First-principles data

formula  symmetry  system  method  remark  result
PdRb2O2(010) surface  Cmc21  film thickness 11.2 Å  r²SCAN  -  surface EA 1.3 eV
BiCa2Ba2PO  I4mm  hole transport  r2SCAN+SOC  The undoped crystal's own electrons and holes change the coefficient by 10 μV/K or more up to 10¹⁸ per cm³ at 300 K, up to 10¹⁹ at 600 K and up to 10¹⁹ at 900 K, and the second set's often at heavier doping and lower temperature too. Those values hang on the gap, and on giving electrons and holes the same relaxation time. r2SCAN usually makes a gap too narrow. HSE06 gives these bands a gap of 0.37 eV  maximum S²σ/τ at 300 K 4.3 ×10¹⁰ W/(m K² s); maximum S²σ/τ at 600 K 9.0 ×10¹⁰ W/(m K² s); maximum S²σ/τ at 900 K 12 ×10¹⁰ W/(m K² s)